Within DFT (r2SCAN), LaPtPdAl₂(100) surface [P4/nmm] (film thickness 8.7 Å) is found to have a surface formation energy of 1.3 J m⁻². Within DFT (r2SCAN), Y₂PdAs₂(112̄8) surface [P6₃/mmc] is found to have a surface formation energy of 1.1 J m⁻². ordered CdS₀.₂Se₀.₄Te₀.₄(010) surface [Cm] (film thickness 4.4 Å) was studied in mBEEF (remark: doubtful: it includes the strain energy of another functional's geometry), where its surface formation energy equals 0.2 J m⁻². The (010) surface of Au3(BN4O12)(NO2)4(NO3)12 [P-1] was studied in r²SCAN+rVV10 (remark: perhaps lowered by a distortion), where its surface formation energy equals 0.2 J m⁻².